## Ca2SiO3(OH)2(001) surface (Pbca), terminated by a half-occupied layer of O, with H, O, Si, Ca, 2 O and H beneath, from the bulk band edges
DFT (r2SCAN) results
surface ionization potential (IP): 6.8 eV

## zircon-type hafnium silicate(100) surface
DFT (r2SCAN) results
surface ionization potential (IP): 7.8 eV

## hexagonal lanthanum bromide(11-20) surface, Br-terminated, with Br beneath, from the bulk band edges
hybrid DFT (HSE06) results
surface ionization potential (IP): 7.9 eV

## NiIn(BO3)2 (P-1), (011) surface, ending in O over O and NiInB2O2, from the bulk band edges
hybrid DFT (HSE06) results
surface ionization potential (IP): 8.5 eV

## Gd2Ti4O11(100) surface (C2/c), O-terminated, with Gd beneath, from the bulk band edges
hybrid DFT (HSE06) results
surface ionization potential (IP): 7.8 eV

## Ruddlesden-Popper strontium orthostannate(001) surface (I4/mmm), O-terminated, with Sr beneath, from the bulk band edges
DFT (r2SCAN) results
surface ionization potential (IP): 4.6 eV

## Bi4(P2Se6)3(-111) surface (P-1), terminated by 6 Se, with Se beneath, from the bulk band edges
r2SCAN+rVV10 results
surface ionization potential (IP): 5.9 eV

## RaAg2GeS4(001) surface (I-42m)
r2SCAN+rVV10 results
surface ionization potential (IP): 5.3 eV

## Cd2STe (Pmc21), (010) surface, 22.5 Å film
r2SCAN+D3(BJ) results
surface ionization potential (IP): 5.4 eV

## Y2Bi2O7(101) surface (P21), terminated by 3 O, with Bi, BiO2, BiO, YO2, BiO, Y, YO2 and YO3 beneath, from the bulk band edges
hybrid DFT (HSE06) results
surface ionization potential (IP): 6.3 eV

## ordered Cd0.25Zn0.75Te(110) surface (P-43m), Te-terminated, with 2 Zn beneath, from the bulk band edges
r2SCAN+rVV10 results
surface ionization potential (IP): 5.5 eV

## Co2(TeO3)F2(010) surface (Pnma), terminated by a half-occupied layer of TeO, with O beneath, from the bulk band edges
hybrid DFT (HSE06) results
surface ionization potential (IP): 6.3 eV

## C20H12Cd3N14S6(001) surface (P-1), terminated by S (out of NS), with 2 H (out of H2N), C, 2 C, N (out of H2N), CN, H, N (out of NS) and Cd beneath, from the bulk band edges
hybrid DFT (HSE06) results
surface ionization potential (IP): 7.0 eV

## C18H30CdN4O6S2 (P-1), (111) surface, ending in 2 H over OH (out of OH2), H (out of OH2) and C, from the bulk band edges
r2SCAN+rVV10 results
surface ionization potential (IP): 5.8 eV

## cubic double perovskite barium magnesium tungstate(100) surface, MgWO4-terminated, with O beneath, from the bulk band edges
DFT (r2SCAN) results
surface ionization potential (IP): 6.6 eV

## cesium hexachlorocerate(IV) (Fm-3m), (111) slab, 18.3 Å thick film
DFT (PBEsol) results
surface ionization potential (IP): 7.0 eV

## scandium(III) telluride(001) surface (Fddd), ScTe2-terminated, with Sc2Te2 beneath, from the bulk band edges
hybrid DFT (HSE06) results
surface ionization potential (IP): 5.0 eV

## Sc2InAlN4 (P4mm), (110) surface, 6.7 Å film
DFT (PBEsol) results
surface ionization potential (IP): 3.9 eV

## CaFeOSe(010) surface (Cmc21), Ca-terminated, with Se beneath, from the bulk band edges
hybrid DFT (HSE06) results
surface ionization potential (IP): 4.7 eV

## SrCu2Se2(11-20) surface (P-3m1), 8.2 Å thick film
hybrid DFT (HSE06) results
surface ionization potential (IP): 4.3 eV

## PbSnS3 (Pnma), (001) surface, ending in S over Pb, from the bulk band edges
r2SCAN+rVV10 results
surface ionization potential (IP): 5.6 eV

## potassium tetrafluorocuprate(II) (Cmce), (001) slab, F-terminated, with K2CuF2 beneath, from the bulk band edges
DFT (r2SCAN) results
surface ionization potential (IP): 5.7 eV

## monazite-type bismuth phosphate(011) surface (P21/c)
DFT (r2SCAN) results
surface ionization potential (IP): 7.5 eV

## cesium manganese iodide(10-10) surface (P63/mmc), CsI-terminated, with 2 I beneath, from the bulk band edges
r2SCAN+U+rVV10 results
surface ionization potential (IP): 5.3 eV

## ordered Hf0.5Zr0.5O2(211) surface (P4/nbm), terminated by O (out of HfZrO2), with a half-occupied layer of O, a half-occupied layer of O, HfZrO (out of HfZrO2) and HfZrO2 beneath, from the bulk band edges
hybrid DFT (HSE06) results
surface ionization potential (IP): 9.1 eV

## CrNbO4 (C2/m), (110) surface
r2SCAN+U results
surface ionization potential (IP): 6.3 eV

## Cu2InGaTe2Se2(11-1) surface (C2), Se-terminated, with Ga beneath, from the bulk band edges
hybrid DFT (HSE06) results
surface ionization potential (IP): 5.4 eV

## CuAu2TaTe4(001) surface (P-42c)
DFT (r2SCAN) results
surface ionization potential (IP): 4.7 eV

## Cs2HgO2(001) surface (I4/mmm), Cs-terminated, with O beneath, from the bulk band edges
hybrid DFT (HSE06) results
surface ionization potential (IP): 3.5 eV

## Au2SiS3(010) surface (Fmmm)
r2SCAN+rVV10 results
surface ionization potential (IP): 5.9 eV

## Mo4Se7S (R3m), sheet, 2 layers
LDA+SOC results
remark: doubtful
surface ionization potential (IP): 5.3 eV

## Ba4P2O(001) surface (I4/mmm), Ba-terminated, with P beneath, from the bulk band edges
r2SCAN+rVV10 results
surface ionization potential (IP): 3.1 eV